Simulation summary

| crystal | space group | theory | result |
|---|---|---|---|
| orthorhombic PbO2 | Pnnm, no. 58 | DFT (LDA) | unit cell volume 82.37 Å³; number of formula units Z 2; volume per atom 13.73 Å³ |
| tetragonal BaSr2SnN | P4/mmm, no. 123 | LAK | unit cell volume 156.7 Å³; number of atoms in the cell 5 |
| tetragonal Ta2B | I4/m, no. 87 | DFT-r2SCAN | cell volume V (Z = 4) 162.8 Å³ |
| monoclinic NaPrGeS4 | P2_1/m, no. 11 | DFT-r2SCAN | unit cell volume 340.3 Å³; number of atoms in the cell 14 |
| triclinic C18H10Te4 | P-1, no. 2 | r²SCAN+D3(BJ) | cell volume (32 atoms) 415.2 Å³ |
| orthorhombic CsGeCl3 | Cmc2_1, no. 36 | r²SCAN+rVV10 | unit cell volume 615.2 Å³; number of atoms in the cell 20 |
| rhombohedral GaB4NP4 | R3m, no. 160 | GFN1-xTB (tight binding) | volume of the conventional unit cell (hexagonal axes, Z = 3) 379.9 Å³ |
| trigonal FrAgSnF6 | P312, no. 149 | DFT-PBEsol | volume of the conventional unit cell 199.5 Å³; number of atoms in the cell 9; volume per atom 22.17 Å³ |
| KAgTe2 | P4/mbm | r²SCAN+rVV10 | unit-cell volume (8 atoms) 262.0 Å³ |
| monoclinic La5Ni2 | C2/c, no. 15 | DFT-r2SCAN | unit cell volume (28 atoms) 816.2 Å³ |
| SbTe5 | P2/m | PET-OMAD-S (machine-learned potential) | conventional cell volume 187.4 Å³; number of atoms in the cell 6; volume per atom 31.24 Å³ |
| orthorhombic K2PdTe | Cmcm, no. 63 | DFT-HSE06 | cell volume V (Z = 4) 512.0 Å³; volume per atom 32.00 Å³ |
| rocksalt TiC | - | DFT-PBEsol | unit cell volume 79.39 Å³; number of formula units Z 4; volume per atom 9.924 Å³ |
| trigonal Ga6P3AsSb2 | P3m1, no. 156 | PET-OMAD-S (machine-learned potential) | cell volume 277.7 Å³; number of atoms in the cell 12 |
| orthorhombic Ti2Ru7 | Fmmm, no. 69 | r²SCAN+rVV10 | unit cell volume (Z = 4) 519.7 Å³; volume per atom 14.44 Å³ |
| monoclinic Rb2NaRuBr6 | P2_1/c, no. 14 | r²SCAN+rVV10 | volume of the conventional unit cell 601.2 Å³; number of formula units Z 2; volume per atom 30.06 Å³ |
| tetragonal BaGa2Cl4 | P4/mmm, no. 123 | r²SCAN+D3 | unit-cell volume (Z = 1) 224.4 Å³ |
| monoclinic SrScTe3 | C2/m, no. 12 | DFT-r2SCAN | cell volume V (Z = 4) 742.9 Å³ |
| rhombohedral YHfN2 | R-3m, no. 166 | PET-OMat-S (machine-learned potential) | cell volume (hexagonal axes, 12 atoms) 155.3 Å³; volume per atom 12.94 Å³ |
| tetragonal BeMg3S4 | I-42m, no. 121 | DFT-r2SCAN | volume of the conventional unit cell (16 atoms) 325.8 Å³ |
| tetragonal KLiHgTe2 | I-4m2, no. 119 | PET-OMAD-S (machine-learned potential) | unit cell volume 298.6 Å³; number of atoms in the cell 10 |
| orthorhombic YScN2 | Pmmn, no. 59 | N12 | unit cell volume (8 atoms) 100.8 Å³ |
| perovskite BaUS3 | - | DFT-PBE | unit cell volume 563.8 Å³; number of formula units Z 4 |
| rhombohedral LuCo3 | R-3m, no. 166 | DFT-r2SCAN | unit-cell volume (hexagonal axes) 504.4 Å³; number of formula units Z 9; volume per atom 14.01 Å³ |